Compound & Space group & System & Theory & Remark & Effective mass of electrons [mₑ] \\
\hline
Cd2HgS2Se & P1 & - & LDA & - & 0.35 \\
PtS$_{2}$Cl$_{6}$ & P$\bar{1}$, No. 2 & pressurized to 1 GPa & r2SCAN+D3(BJ) & doubtful & 0.77 \\
C$_{12}$H$_{8}$Ca$_{2}$O$_{6}$ & P2$_{1}$/c, No. 14 & - & r2SCAN+rVV10 & - & 6.40 \\
Rb$_{2}$TcBr$_{5}$F & I4mm, No. 107 & - & r2SCAN+rVV10 & - & 14.00 \\
SrCu2SiS4 & I-42m & - & optB88-vdW & - & 0.26 \\
CeSc$_{2}$Br$_{6}$ & C2/m, No. 12 & - & r2SCAN+rVV10 & - & 1.80 \\
LiCu$_{3}$TiSe$_{4}$ & P$\bar{4}$3m, No. 215 & - & HISS & - & 1.70 \\
monoclinic Ba$_{2}$BiTaO$_{6}$ & - & under uniaxial strain of -1.5% in the [010] direction & GGA-PBEsol & - & 0.47 \\
C13H10N4O5 & C2 & -1.5% biaxial strain in the (010) plane & HISS & - & 3.22 \\
Ac$_{2}$O(CN$_{2}$)$_{2}$ & C2/c, No. 15 & - & r²SCAN & - & 1.10 \\
Mg5ZnSe6 & Cm & - & r²SCAN & - & 0.21 \\
Cu$_{2}$InBSe$_{4}$ & I$\bar{4}$, No. 82 & - & TASK & - & 0.15 \\
GeS & P4/m & - & r2SCAN+rVV10 & - & 0.70 \\
ordered PuOBr$_{0.5}$Cl$_{0.5}$ & P4mm, No. 99 & - & r2SCAN+rVV10 & - & 3.80 \\
ordered Cs$_{0.5}$Rb$_{0.5}$CaSb & P4mm, No. 99 & - & MS0 & - & 0.64 \\
Y$_{2}$(SO$_{4}$)$_{3}$ & Pbcn, No. 60 & - & r²SCAN & - & 4.30 \\